{"formula": "Mg2PdH4", "sg": "C2/c", "xc": "DFT-r2SCAN", "hole mass (along b) [m_e]": 0.66, "hole mass (at 16° from the normal to the ab plane) [m_e]": 0.82, "hole mass (at 16° from a) [m_e]": 1.2}
{"formula": "monoclinic CsCdPdBr6", "sg": "C2", "xc": "r²SCAN+rVV10", "hole mass (at 3° from a) [m_e]": 3.6, "hole mass (along b) [m_e]": 16, "hole mass (at 3° from the normal to the ab plane) [m_e]": 38}
{"formula": "monoclinic CsAcGeS4", "sg": "P21/m", "xc": "r²SCAN+rVV10", "hole mass (along b) [m_e]": 0.28, "hole mass (along a) [m_e]": 5.6, "hole mass (normal to the ab plane) [m_e]": 32}
{"formula": "HfSi2O6", "sg": "C2/c", "xc": "DFT-r2SCAN", "hole mass (along c) [m_e]": 1.9, "hole mass (along b) [m_e]": 3.4}
{"formula": "K2Sb4O11", "sg": "C2/m", "xc": "DFT-r2SCAN", "hole mass (along b) [m_e]": 6.7, "hole mass (at 29° from the normal to the ab plane) [m_e]": 11, "hole mass (at 9° from [10−1]) [m_e]": 38}
{"formula": "monoclinic Cd2ZrF8·6H2O", "sg": "C2/c", "xc": "r²SCAN+rVV10", "hole mass (at 5° from the normal to the ab plane) [m_e]": 5.9, "hole mass (along b) [m_e]": 19, "hole mass (at 5° from a) [m_e]": 23}
{"formula": "C4H12Br4PtS2", "sg": "P21/c", "xc": "r²SCAN+rVV10", "hole mass (at 16° from the normal to the ab plane) [m_e]": 7.0, "hole mass (at 16° from a) [m_e]": 9.8, "hole mass (along b) [m_e]": 14}
{"formula": "tetragonal Rb3AgI2", "sg": "I4/mmm", "xc": "r²SCAN+rVV10", "hole mass (in the ab plane) [m_e]": 2.5}
{"formula": "AgSiF5", "sg": "C2/c", "xc": "DFT-r2SCAN", "hole mass (along c) [m_e]": 28}
{"formula": "orthorhombic TlThBr5", "sg": "Immm", "xc": "r²SCAN+rVV10", "hole mass (along c) [m_e]": 0.45, "hole mass (along a) [m_e]": 0.75, "hole mass (along b) [m_e]": 9.9}
{"formula": "Ni(VO)2(PO4)2", "sg": "P21/c", "xc": "r²SCAN+U", "hole mass (normal to the bc plane) [m_e]": 30, "hole mass (along b) [m_e]": 45}
{"formula": "monoclinic ZnMnF4", "sg": "Cc", "xc": "r²SCAN+U", "hole mass (at 24° from [101]) [m_e]": 2.5, "hole mass (along b) [m_e]": 12}
{"formula": "orthorhombic Ba3BAsS7", "sg": "Pnma", "xc": "r²SCAN+rVV10", "hole mass (along b) [m_e]": 0.51, "hole mass (along c) [m_e]": 15, "hole mass (along a) [m_e]": 19}
{"formula": "monoclinic Hg(SeH)Br", "sg": "Cm", "xc": "r²SCAN+rVV10", "hole mass (along b) [m_e]": 0.37, "hole mass (at 10° from [101]) [m_e]": 1.0, "hole mass (at 6° from [10−1]) [m_e]": 19}
{"formula": "LaYO2(O2)", "sg": "Cm", "xc": "DFT-r2SCAN", "hole mass (along b) [m_e]": 1.4, "hole mass (at 13° from the normal to the bc plane) [m_e]": 3.0, "hole mass (at 13° from c) [m_e]": 6.4}
{"formula": "monoclinic MgBe2F6", "sg": "C2/c", "xc": "DFT-r2SCAN", "hole mass (along c) [m_e]": 4.9}